DFT results

When TiC [P63/mmc] is calculated with PBEsol+DMFT, the electronic specific-heat coefficient γ is 1.502 mJ/(mol K²). As measured, TiC (B1 (NaCl type), Fm-3m) has a Sommerfeld coefficient of 0.51 mJ/(mol K²).
We ran r2SCAN on orthorhombic Y3PdPt2 [No. 65] and found that its E_hull is 59 meV per atom, its atomization energy per atom is 5.80 eV atom⁻¹, its total DOS at the Fermi energy is 0.53 per eV per atom, its bare linear specific-heat coefficient γ_b is 7.56 mJ/(mol K²), its mass per unit volume is 9.97 g/cm^3 and its ΔH_f (incl. SOC) is -1.134 eV atom⁻¹.
We ran r²SCAN+rVV10 on a-Ti0.55Ta0.45Ox (remark: a learned potential made the glass) and found that its vibrational entropy (300 K) is 2.24 k_B per atom and its ZPVE is 73.5 meV per atom.
When hexagonal Ba2Sr3Si7 [No. 189] is calculated with r2SCAN, the E_hull is 4 meV per atom, the atomization energy per atom is 4.01 eV atom⁻¹, the total DOS at the Fermi energy is 0.23 per eV per atom, the bare linear specific-heat coefficient γ_b is 6.6 mJ/(mol K²) and the mass per unit volume is 3.82 g/cm^3.